orthorhombic Ca₂SrTe₃ (space group Immm) / r2SCAN and r2SCAN+rVV10 / max. polar LO freq. 212 1/cm
rhombohedral LaAlO3 (space group R-3c), +1.6% uniaxial strain along [0001], other dimensions held / PET-OMAD-S (machine-learned potential) / strain energy E_s 3.525 meV atom⁻¹ / uniaxial stress (tension positive) 5.964 GPa